According to r2SCAN, D011 nickel trialuminide has a magnetization M of 0.00 μB/atom.
According to PBEsol, cubic SnCa3 (Pm-3m, #221) has a theoretical density of 3.28 g cm⁻³, an energy above the convex hull of competing phases of 34 meV/atom and a Fermi-level density of states of 0.27 per eV per atom.
At the evGW@r2SCAN level, orthorhombic CsH2I (Pmmn, #59) (+0.8% (001) biaxial strain) (remark: doubtful: the differences between the cells may be largely numerical noise or rounding) shows a theoretical energy band gap of 7.98 eV.
At the r2SCAN+rVV10 level, orthorhombic AgK5O2Cl2 (Cmmm, #65) shows an average electron effective mass of 0.58 m₀.